First-principles data

When Ga1 K1 S3 Se1 Si1 (P1) is calculated with r2SCAN meta-GGA, the cell volume (7 atoms) is 189.7 Å³.

We ran r2SCAN meta-GGA on Ge3 In4 O14 Si1 (R-3m) and found that its cell volume V (hexagonal axes) is 676.6 Å³, its number of formula units Z is 3 and its volume per atom is 10.25 Å³.

We ran WC on Cd1 Pb1 Te2 (P4/mmm) and found that its conventional cell volume (Z = 1) is 121.1 Å³.

We ran DFT (PBEsol) on Mg2Sc2RhAg3 (I4/mmm) and found that its cell volume V is 565.4 Å³ and its number of formula units Z is 4.